A neutral O vacancy (V_O) (site 3 of 4) in Mg7NiO8 in P4/mmm (32-site supercell) was studied in DFT (r2SCAN), where its net spin magnetisation per cell equals 3.974 μ_B and its largest single-site spin moment (m_max) equals 1.674 μ_B. NaAmS2 in R-3m was studied in DFT (r2SCAN), where its D(EF) with spin-orbit interaction equals 0.59 per eV per atom.